With r²SCAN+U, we obtain for monoclinic Ca$_2$MnRhO$_6$ (space group P2$_1$/m, #11) a heat capacity at constant volume (50 K) of 18 J/(mol K), a heat capacity at constant volume (100 K) of 71 J/(mol K), a heat capacity at constant volume (200 K) of 155 J/(mol K), a heat capacity at constant volume (298 K) of 196 J/(mol K), a heat capacity at constant volume (600 K) of 234 J/(mol K) and a heat capacity at constant volume (1000 K) of 244 J/(mol K).
Calculations on AgIrF5 (space group C2/c) with DFT-r2SCAN yield a heat capacity at constant volume (50 K) of 46.2 J/(mol K), a heat capacity at constant volume (100 K) of 84.7 J/(mol K), a heat capacity at constant volume (200 K) of 126.7 J/(mol K), a heat capacity at constant volume (298 K) of 146.3 J/(mol K), a heat capacity at constant volume (600 K) of 165.9 J/(mol K) and a heat capacity at constant volume (1000 K) of 171.5 J/(mol K).
With DFT-r2SCAN, we obtain for Ca4As2S (space group I-42d) a heat capacity at constant volume (50 K) of 48.3 J/(mol K), a heat capacity at constant volume (100 K) of 112.7 J/(mol K), a heat capacity at constant volume (200 K) of 154.7 J/(mol K), a heat capacity at constant volume (298 K) of 165.2 J/(mol K), a heat capacity at constant volume (600 K) of 172.2 J/(mol K) and a heat capacity at constant volume (1000 K) of 173.6 J/(mol K).
Calculations on hexagonal CsTlY$_2$S$_4$ (space group P$\bar{6}$m2, #187) with r²SCAN+rVV10 yield a heat capacity at constant volume (50 K) of 69.6 J/(mol K), a heat capacity at constant volume (100 K) of 129.6 J/(mol K), a heat capacity at constant volume (200 K) of 175.2 J/(mol K), a heat capacity at constant volume (298 K) of 188.0 J/(mol K), a heat capacity at constant volume (600 K) of 196.8 J/(mol K) and a heat capacity at constant volume (1000 K) of 198.4 J/(mol K).
With DFT-r2SCAN, we obtain for MgZrWO6 (space group P42nm) a heat capacity at constant volume (50 K) of 21.6 J/(mol K), a heat capacity at constant volume (100 K) of 62.1 J/(mol K), a heat capacity at constant volume (200 K) of 130.5 J/(mol K), a heat capacity at constant volume (298 K) of 167.4 J/(mol K), a heat capacity at constant volume (600 K) of 206.1 J/(mol K) and a heat capacity at constant volume (1000 K) of 217.8 J/(mol K).
With r²SCAN+rVV10, we obtain for orthorhombic BaGa$_2$Te$_2$Se$_2$ (space group Cccm, #66) a heat capacity at constant volume (50 K) of 79.1 J/(mol K), a heat capacity at constant volume (100 K) of 130.2 J/(mol K), a heat capacity at constant volume (200 K) of 160.3 J/(mol K), a heat capacity at constant volume (298 K) of 168.0 J/(mol K), a heat capacity at constant volume (600 K) of 172.9 J/(mol K) and a heat capacity at constant volume (1000 K) of 174.3 J/(mol K).
Calculations on BaZn2Al2 (space group I4/mmm) with DFT-r2SCAN yield a heat capacity at constant volume (50 K) of 43.0 J/(mol K), a heat capacity at constant volume (100 K) of 86.0 J/(mol K), a heat capacity at constant volume (200 K) of 112.5 J/(mol K), a heat capacity at constant volume (298 K) of 119.0 J/(mol K), a heat capacity at constant volume (600 K) of 123.0 J/(mol K) and a heat capacity at constant volume (1000 K) of 124.0 J/(mol K).
Calculations on tetragonal Ta$_2$Si (ditantalum silicide) (space group I4/mcm, #140) with DFT-r2SCAN yield a heat capacity at constant volume (50 K) of 18.0 J/(mol K), a heat capacity at constant volume (100 K) of 39.9 J/(mol K), a heat capacity at constant volume (200 K) of 59.4 J/(mol K), a heat capacity at constant volume (298 K) of 66.6 J/(mol K), a heat capacity at constant volume (600 K) of 72.6 J/(mol K) and a heat capacity at constant volume (1000 K) of 74.1 J/(mol K).
Calculations on SrPbGeO4 (space group P212121) with DFT-r2SCAN yield a heat capacity at constant volume (50 K) of 37.8 J/(mol K), a heat capacity at constant volume (100 K) of 77.7 J/(mol K), a heat capacity at constant volume (200 K) of 120.4 J/(mol K), a heat capacity at constant volume (298 K) of 140.7 J/(mol K), a heat capacity at constant volume (600 K) of 163.8 J/(mol K) and a heat capacity at constant volume (1000 K) of 170.1 J/(mol K).
Calculations on 12R-Cs$_2$NaAlF$_6$ with DFT-r2SCAN yield a heat capacity at constant volume (50 K) of 62 J/(mol K), a heat capacity at constant volume (100 K) of 120 J/(mol K), a heat capacity at constant volume (200 K) of 186 J/(mol K), a heat capacity at constant volume (298 K) of 214 J/(mol K), a heat capacity at constant volume (600 K) of 239 J/(mol K) and a heat capacity at constant volume (1000 K) of 246 J/(mol K).
With r²SCAN+U, we obtain for cubic Cs$_2$NaFeF$_6$ (space group Fm$\bar{3}$m, #225) a heat capacity at constant volume (50 K) of 64 J/(mol K), a heat capacity at constant volume (100 K) of 136 J/(mol K), a heat capacity at constant volume (200 K) of 201 J/(mol K), a heat capacity at constant volume (298 K) of 224 J/(mol K), a heat capacity at constant volume (600 K) of 243 J/(mol K) and a heat capacity at constant volume (1000 K) of 247 J/(mol K).
Calculations on monoclinic KLiTmF$_5$ (space group P2$_1$/c, #14) with DFT-r2SCAN yield a heat capacity at constant volume (50 K) of 31.2 J/(mol K), a heat capacity at constant volume (100 K) of 83.2 J/(mol K), a heat capacity at constant volume (200 K) of 145.6 J/(mol K), a heat capacity at constant volume (298 K) of 170.4 J/(mol K), a heat capacity at constant volume (600 K) of 191.2 J/(mol K) and a heat capacity at constant volume (1000 K) of 196.8 J/(mol K).
With DFT-r2SCAN, we obtain for B2 HfCo (space group Pm-3m) a heat capacity at constant volume (50 K) of 14.6 J/(mol K), a heat capacity at constant volume (100 K) of 34.0 J/(mol K), a heat capacity at constant volume (200 K) of 45.0 J/(mol K), a heat capacity at constant volume (298 K) of 47.6 J/(mol K), a heat capacity at constant volume (600 K) of 49.4 J/(mol K) and a heat capacity at constant volume (1000 K) of 49.6 J/(mol K).
Calculations on monoclinic LiYSiO$_4$ (space group P2$_1$/c, #14) with DFT-r2SCAN yield a heat capacity at constant volume (50 K) of 11.2 J/(mol K), a heat capacity at constant volume (100 K) of 40.6 J/(mol K), a heat capacity at constant volume (200 K) of 91.0 J/(mol K), a heat capacity at constant volume (298 K) of 120.4 J/(mol K), a heat capacity at constant volume (600 K) of 155.4 J/(mol K) and a heat capacity at constant volume (1000 K) of 167.3 J/(mol K).
Calculations on tetragonal HfZrGe$_2$O$_8$ (space group I$\bar{4}$m2, #119) with DFT-r2SCAN yield a heat capacity at constant volume (50 K) of 25 J/(mol K), a heat capacity at constant volume (100 K) of 88 J/(mol K), a heat capacity at constant volume (200 K) of 173 J/(mol K), a heat capacity at constant volume (298 K) of 217 J/(mol K), a heat capacity at constant volume (600 K) of 271 J/(mol K) and a heat capacity at constant volume (1000 K) of 288 J/(mol K).
Calculations on Li2PtGa (space group F-43m) with DFT-r2SCAN yield a heat capacity at constant volume (50 K) of 24.4 J/(mol K), a heat capacity at constant volume (100 K) of 48.0 J/(mol K), a heat capacity at constant volume (200 K) of 76.0 J/(mol K), a heat capacity at constant volume (298 K) of 87.2 J/(mol K), a heat capacity at constant volume (600 K) of 96.4 J/(mol K) and a heat capacity at constant volume (1000 K) of 98.4 J/(mol K).
Calculations on orthorhombic Ba$_4$MgSi$_2$N$_6$ (space group Fddd, #70) with DFT-r2SCAN yield a heat capacity at constant volume (50 K) of 69 J/(mol K), a heat capacity at constant volume (100 K) of 131 J/(mol K), a heat capacity at constant volume (200 K) of 207 J/(mol K), a heat capacity at constant volume (298 K) of 250 J/(mol K), a heat capacity at constant volume (600 K) of 299 J/(mol K) and a heat capacity at constant volume (1000 K) of 315 J/(mol K).
Calculations on monoclinic LaGaSe$_2$ (space group Cm, #8) with r²SCAN+rVV10 yield a heat capacity at constant volume (50 K) of 39.6 J/(mol K), a heat capacity at constant volume (100 K) of 74.4 J/(mol K), a heat capacity at constant volume (200 K) of 92.0 J/(mol K), a heat capacity at constant volume (298 K) of 96.4 J/(mol K), a heat capacity at constant volume (600 K) of 98.8 J/(mol K) and a heat capacity at constant volume (1000 K) of 99.6 J/(mol K).
Calculations on SrIrTeO6 (space group P-31c) with DFT-r2SCAN yield a heat capacity at constant volume (50 K) of 30.6 J/(mol K), a heat capacity at constant volume (100 K) of 72.0 J/(mol K), a heat capacity at constant volume (200 K) of 132.3 J/(mol K), a heat capacity at constant volume (298 K) of 168.3 J/(mol K), a heat capacity at constant volume (600 K) of 207.0 J/(mol K) and a heat capacity at constant volume (1000 K) of 217.8 J/(mol K).
Calculations on tetragonal PtGaCrO$_6$ (space group P4$_2$nm, #102) with DFT-r2SCAN yield a heat capacity at constant volume (50 K) of 13.5 J/(mol K), a heat capacity at constant volume (100 K) of 51.3 J/(mol K), a heat capacity at constant volume (200 K) of 118.8 J/(mol K), a heat capacity at constant volume (298 K) of 160.2 J/(mol K), a heat capacity at constant volume (600 K) of 204.3 J/(mol K) and a heat capacity at constant volume (1000 K) of 216.9 J/(mol K).
Calculations on hexagonal Ir$_6$Sn$_5$B$_2$ (space group P$\bar{6}$2m, #189) with DFT-r2SCAN yield a heat capacity at constant volume (50 K) of 107 J/(mol K), a heat capacity at constant volume (100 K) of 205 J/(mol K), a heat capacity at constant volume (200 K) of 270 J/(mol K), a heat capacity at constant volume (298 K) of 294 J/(mol K), a heat capacity at constant volume (600 K) of 316 J/(mol K) and a heat capacity at constant volume (1000 K) of 321 J/(mol K).
With DFT-r2SCAN, we obtain for CaSnWO6 (space group P-31c) a heat capacity at constant volume (50 K) of 28.8 J/(mol K), a heat capacity at constant volume (100 K) of 71.1 J/(mol K), a heat capacity at constant volume (200 K) of 133.2 J/(mol K), a heat capacity at constant volume (298 K) of 169.2 J/(mol K), a heat capacity at constant volume (600 K) of 207.0 J/(mol K) and a heat capacity at constant volume (1000 K) of 217.8 J/(mol K).
With DFT-r2SCAN, we obtain for rhombohedral Y$_3$O$_3$Se (space group R$\bar{3}$, #148) a heat capacity at constant volume (50 K) of 25.9 J/(mol K), a heat capacity at constant volume (100 K) of 72.8 J/(mol K), a heat capacity at constant volume (200 K) of 126.7 J/(mol K), a heat capacity at constant volume (298 K) of 148.4 J/(mol K), a heat capacity at constant volume (600 K) of 167.3 J/(mol K) and a heat capacity at constant volume (1000 K) of 172.2 J/(mol K).
Calculations on sodalite-type Sr$_4$Al$_6$O$_{12}$Se with DFT-r2SCAN yield a heat capacity at constant volume (50 K) of 94 J/(mol K), a heat capacity at constant volume (100 K) of 198 J/(mol K), a heat capacity at constant volume (200 K) of 331 J/(mol K), a heat capacity at constant volume (298 K) of 414 J/(mol K), a heat capacity at constant volume (600 K) of 518 J/(mol K) and a heat capacity at constant volume (1000 K) of 552 J/(mol K).
With r²SCAN+U, we obtain for Ca3NiMnO6 (space group R-3c) a heat capacity at constant volume (50 K) of 21 J/(mol K), a heat capacity at constant volume (100 K) of 84 J/(mol K), a heat capacity at constant volume (200 K) of 175 J/(mol K), a heat capacity at constant volume (298 K) of 218 J/(mol K), a heat capacity at constant volume (600 K) of 257 J/(mol K) and a heat capacity at constant volume (1000 K) of 268 J/(mol K).
With r²SCAN+rVV10, we obtain for rhombohedral BiCO$_3$ (space group R$\bar{3}$m, #166) a heat capacity at constant volume (50 K) of 26.5 J/(mol K), a heat capacity at constant volume (100 K) of 51.5 J/(mol K), a heat capacity at constant volume (200 K) of 71.0 J/(mol K), a heat capacity at constant volume (298 K) of 82.5 J/(mol K), a heat capacity at constant volume (600 K) of 104.5 J/(mol K) and a heat capacity at constant volume (1000 K) of 115.5 J/(mol K).
Calculations on D03 Ta$_3$W (space group Fm$\bar{3}$m, #225) with DFT-r2SCAN yield a heat capacity at constant volume (50 K) of 35.6 J/(mol K), a heat capacity at constant volume (100 K) of 73.6 J/(mol K), a heat capacity at constant volume (200 K) of 92.0 J/(mol K), a heat capacity at constant volume (298 K) of 96.4 J/(mol K), a heat capacity at constant volume (600 K) of 98.8 J/(mol K) and a heat capacity at constant volume (1000 K) of 99.6 J/(mol K).
With DFT-r2SCAN, we obtain for tetragonal LiMnAs (space group P4/nmm, #129) a heat capacity at constant volume (50 K) of 15.0 J/(mol K), a heat capacity at constant volume (100 K) of 39.0 J/(mol K), a heat capacity at constant volume (200 K) of 61.2 J/(mol K), a heat capacity at constant volume (298 K) of 68.1 J/(mol K), a heat capacity at constant volume (600 K) of 72.9 J/(mol K) and a heat capacity at constant volume (1000 K) of 74.1 J/(mol K).
Calculations on monoclinic AlPSe (space group C2/m, #12) with r²SCAN+rVV10 yield a heat capacity at constant volume (50 K) of 17.4 J/(mol K), a heat capacity at constant volume (100 K) of 36.0 J/(mol K), a heat capacity at constant volume (200 K) of 57.3 J/(mol K), a heat capacity at constant volume (298 K) of 65.4 J/(mol K), a heat capacity at constant volume (600 K) of 72.3 J/(mol K) and a heat capacity at constant volume (1000 K) of 73.8 J/(mol K).
Calculations on rhombohedral Li$_6$UO$_6$ (hexalithium uranate) (space group R$\bar{3}$m, #166) with DFT-r2SCAN yield a heat capacity at constant volume (50 K) of 20 J/(mol K), a heat capacity at constant volume (100 K) of 69 J/(mol K), a heat capacity at constant volume (200 K) of 176 J/(mol K), a heat capacity at constant volume (298 K) of 237 J/(mol K), a heat capacity at constant volume (600 K) of 298 J/(mol K) and a heat capacity at constant volume (1000 K) of 315 J/(mol K).
With DFT-r2SCAN, we obtain for trigonal Ca$_2$MgS$_3$ (space group P$\bar{3}$m1, #164) a heat capacity at constant volume (50 K) of 21.6 J/(mol K), a heat capacity at constant volume (100 K) of 76.2 J/(mol K), a heat capacity at constant volume (200 K) of 123.6 J/(mol K), a heat capacity at constant volume (298 K) of 136.8 J/(mol K), a heat capacity at constant volume (600 K) of 146.4 J/(mol K) and a heat capacity at constant volume (1000 K) of 148.2 J/(mol K).
With DFT-r2SCAN, we obtain for tetragonal Mg$_3$BN$_3$ (magnesium boron nitride) (space group P4/mmm, #123) a heat capacity at constant volume (50 K) of 7.7 J/(mol K), a heat capacity at constant volume (100 K) of 37.8 J/(mol K), a heat capacity at constant volume (200 K) of 93.1 J/(mol K), a heat capacity at constant volume (298 K) of 121.8 J/(mol K), a heat capacity at constant volume (600 K) of 154.0 J/(mol K) and a heat capacity at constant volume (1000 K) of 165.9 J/(mol K).